Ga2AlAs3 (space group #9)
functional: MACE-MPA-0 (machine-learned potential)
formation enthalpy: -0.40 eV atom⁻¹

ZrTi3C2S2 (space group #156)
functional: DFT (PBEsol)
formation enthalpy: -1.40 eV atom⁻¹

Au7Ga (space group #225)
functional: PET-OMat-S (machine-learned potential)
formation enthalpy: -0.05 eV atom⁻¹

anti-ThCr2Si2-type Er2BiO2 (space group I4/mmm)
functional: r2SCAN meta-GGA
formation enthalpy: -3.00 eV atom⁻¹